First-principles data

Cs4VSiP4 in P42/m by the learned potential PET-OMATPES, at its own relaxed structure and not DFT's → volume in a learned potential, at its own relaxed structure 35.00 Å³ per atom, formation energy in a learned potential, at its own relaxed structures -0.601 eV per atom, energy above rivals in a learned potential, at its own relaxed structures 34 meV per atom